r²SCAN predicts that K2UTe3O12 (space group R-3m, #166) has a field gradient Vzz (K) of 0.15 ×10²¹ V/m², a field gradient's asymmetry (K) of 0.00, a quadrupole coupling size (K) of 0.223 MHz, a highest NQR line (K) of 0.112 MHz, a field gradient Vzz (Te) of -11.2 ×10²¹ V/m² and a field gradient's asymmetry (Te) of 0.44.
r2SCAN+rVV10 predicts that Bi2Te2S (space group R3m, #160) has a band centre from the valence band top (filled shells, Te 5p) of -2.14 eV, an electrons per atom (filled shells, S 3p) of 4.6 and a band centre from the valence band top (filled shells, S 3p) of -2.45 eV.